Q: What does r2SCAN give for InPSc2Y [P4/mmm, #123]?
A: The cell volume (Z = 1) is 125.7 Å³ and the volume per atom is 25.14 Å³.

Task: estimate the vdW-DF-cx result for O8Rb3Ta [I-42m, #121].
Answer: conventional cell volume (Z = 2) 403.3 Å³

Task: estimate the PBEsol result for CdSb-type SbZn.
Answer: cell volume V (16 atoms) 380.9 Å³ and volume per atom 23.81 Å³

Task: estimate the CHGNet 0.3.0 (machine-learned potential) result for Cd2TeSe [P-4m2].
Answer: unit-cell volume (4 atoms) 131.9 Å³

Task: estimate the HSE06 result for As8Ga9N [P1, #1].
Answer: cell volume V (54 atoms) 1149 Å³

Task: estimate the HSEsol result for BiGaS2 [P2/c, #13].
Answer: cell volume V (8 atoms) 175.2 Å³

Task: estimate the PET-MAD-S 1.6+D3(BJ) (machine-learned potential) result for In5P3Sb2 [R3m, #160].
Answer: volume of the conventional unit cell (hexagonal axes) 861.4 Å³, number of formula units Z 3 and volume per atom 28.71 Å³

Q: What does PET-OMat-S (machine-learned potential) give for Al2ScTiZn4 [P4/mmm, #123]?
A: The cell volume V (Z = 1) is 128.6 Å³.

Q: What does PBE give for HfV5CN5 [P3m1]?
A: The unit cell volume (12 atoms) is 112.8 Å³.

Task: estimate the r2SCAN result for CrFO4Y [C2/m, #12].
Answer: unit cell volume (Z = 4) 418.0 Å³

Task: estimate the PBEsol result for HfO8TiZr2 [Amm2, #38].
Answer: volume of the conventional unit cell 256.9 Å³, number of formula units Z 2 and volume per atom 10.70 Å³

Task: estimate the PBE result for AcAlO3 [Pm-3m, #221].
Answer: conventional cell volume (5 atoms) 58.70 Å³

Task: estimate the r2SCAN result for Y2SnSi [P21/m].
Answer: cell volume 197.3 Å³ and number of atoms in the cell 8

Task: estimate the MS2 result for In3GaP2Sb2 [Amm2].
Answer: volume of the conventional unit cell (16 atoms) 455.4 Å³

Task: estimate the r2SCAN result for H4Mn2Sc [I41/a, #88].
Answer: unit cell volume (28 atoms) 240.5 Å³

Task: estimate the PBEsol result for BiK3O3 [P213, #198].
Answer: unit cell volume 581.4 Å³ and number of formula units Z 4

Task: estimate the r2SCAN result for IrRu [P4/mmm, #123].
Answer: unit cell volume 27.82 Å³, number of atoms in the cell 2 and volume per atom 13.91 Å³

Q: What does LDA give for Cu3Na2O4 [Immm, #71]?
A: The cell volume V is 189.3 Å³, the number of formula units Z is 2 and the volume per atom is 10.52 Å³.

Task: estimate the GFN1-xTB (tight binding) result for zinc-blende GaP.
Answer: unit-cell volume (8 atoms) 180.3 Å³

Task: estimate the PBE+U result for cubic BaTiO3 [Pm-3m].
Answer: unit cell volume (Z = 1) 66.70 Å³

Q: What does r2SCAN give for MgCuAgAl [F-43m]?
A: The volume of the conventional unit cell is 246.1 Å³, the number of formula units Z is 4 and the volume per atom is 15.38 Å³.

Task: estimate the PBEsol result for beta-N4Sn3.
Answer: unit-cell volume (14 atoms) 232.1 Å³

Task: estimate the r2SCAN result for F8HfNa3 [Cmcm, #63].
Answer: volume of the unit cell 735.4 Å³ and number of formula units Z 4

Task: estimate the r2SCAN+U result for CdO4V2 [I41/a, #88].
Answer: cell volume V (Z = 4) 330.4 Å³